First-principles data

Hf6MoFe5 [Cmmm, #65] by r²SCAN => computed band gap with spin-orbit coupling 0.00 eV
Cs2B12H12 [Fm-3, #202] by r²SCAN => field gradient's asymmetry (H) 0.04, quadrupole coupling size (H) 0.136 MHz, highest NQR line (H) 0.104 MHz
BaUO2(PO4)F [P21/c] by r²SCAN => elastic constant (C44) 25.7 GPa, elastic constant (C55) 21.7 GPa, elastic constant (C66) 45.1 GPa, elastic constant (C15) 4.6 GPa, elastic constant (C25) 3.9 GPa, elastic constant (C35) 3.2 GPa
hexagonal gallium nitride (10-10) covered by titanium aluminum carbide 312 (0001) by r²SCAN+rVV10 => shortest distance across 2.03 Å, interface dipole 0.661 eV